Computed values

Compound; Symmetry; Functional; Remark; Result
monoclinic MnHg2F8; C2/m; r2SCAN+U; -; "electron mass in a direction 2° away from the perpendicular to the b–c plane 1.5 m0; effective mass of electrons along the crystallographic b axis 2.5 m0; electron effective mass at 2° from the c axis 4.7 m0"
film of β-Ta2N (10-10) on rhombohedral KYS2 (10-14); -; r2SCAN+rVV10; this method failed a lab check: work of separation; work of interfacial separation 1.46 J m-2
C19H14N2O3; P-1; r2SCAN+rVV10; -; VB1–VB2 splitting 0.00 eV
triclinic MoW2Ta(22-1) surface; P1; r2SCAN; -; surface energy 3.3 J m-2